Calculated properties

Crystal & Space group & Functional & Result \\
\hline
niobium vanadium ruthenium silicide NbVRu$_{3}$Si$_{2}$ & R3m & DFT (PBEsol) & volume of the conventional unit cell (hexagonal axes) 300.8 Å³; number of formula units Z 3; volume per atom 14.32 Å³ \\
HfSiO$_{4}$ & Cmmm & DFT (PBE) & volume of the unit cell (Z = 2) 125.0 Å³ \\
ZnSi$_{2}$S$_{5}$ & C222 & DFT (r2SCAN) & unit cell volume 708.2 Å³; number of formula units Z 4 \\
NaBa$_{2}$BrF$_{4}$ & P4/mmm & DFT (PBE) & volume of the conventional unit cell 187.2 Å³; number of formula units Z 1 \\